First-principles data

Compound & Symmetry & Case & Theory & Remark & Result \\
\hline
S$_{2}$TeZn$_{3}$ & No. 44 & - & r2SCAN & - & modulus of rigidity 32 GPa; modulus of elasticity in tension 82 GPa \\
AlO$_{6}$SbSn & No. 163 & Al$_\text{Sn}$ & r2SCAN with HSE06 band edges & further charges may be stable & zero-phonon line energy E$_{ZPL}$ for capture of an electron by the defect with charge 0 2.15 eV; relaxation energy E$_{rel}$ (electron capture, initial charge 0) 1.20 eV; avg. phonon energy (e⁻ capture at q = 0) 63 meV; Huang–Rhys factor S (lower bound, electron capture, q = 0) 19.2; classical barrier for electron capture by multiphonon emission at a center of charge 0 0.19 eV; luminescence peak if a centre of charge 0 captures an electron radiatively 0.94 eV \\
F$_{7}$PSn & No. 1 & electrons in the conduction band & HSE06 + spin-orbit coupling & - & S (900 K, doping 1e+18 cm⁻³) -720 μV/K; S (900 K, doping 1e+19 cm⁻³) -522 μV/K; S (900 K, doping 1e+20 cm⁻³) -326 μV/K; S (900 K, doping 1e+21 cm⁻³) -146 μV/K \\
ZnZr & P4/nmm & - & PBEsol+SOC & - & computed bandgap 0.00 eV \\
Pt$_{6}$TiZr & No. 194 & - & r2SCAN & - & interband ε$_{2}$ at 0.5 eV 38; interband ε$_{2}$ at 0.75 eV 36; interband ε$_{2}$ at 1 eV 33; interband ε$_{2}$ at 1.25 eV 29; interband ε$_{2}$ at 1.5 eV 26; interband ε$_{2}$ at 2 eV 36 \\
AlCo$_{5}$ & No. 189 & V$_\text{Co}^{0}$ (next to 2 Al and 10 Co), 36-atom cell, Al-rich & PBEsol & - & E$_{f}$ 1.59 eV \\
cubic perovskite caesium calcium fluoride & No. 221 & Y$_\text{Ca}$ & r2SCAN with HSE06 band edges & further charges may be stable & unpaired electron number in the q = +1 state 0.00; unpaired electron number in the q = 0 state 1 \\
Ga$_{3}$V & No. 139 & (100) facet, 3.7 Å film & HSE06 & - & net magnetization 0.72 μB/atom \\
ZrTlAl2 & P4/mmm & - & r2SCAN+rVV10 & - & electronic density of states near the Fermi level (within about 0.2 eV) 0.521 states/eV per atom \\
CaAg2SnSe4 & Imma & - & r2SCAN & - & computed band-gap energy (incl. SOC) 0.00 eV \\
Br$_{2}$ClInMg & No. 123 & +3% uniaxial strain along [110] & HSE06 & - & computed bandgap 3.54 eV \\
Ni$_{2}$PRh & No. 63 & - & r2SCAN & - & Ni 3d PDOS at E$_{F}$ (states/eV/Ni atom) 0.64; Rh 4d PDOS at E$_{F}$ (states/eV/Rh atom) 0.77; P 3p PDOS at E$_{F}$ (states/eV/P atom) 0.24 \\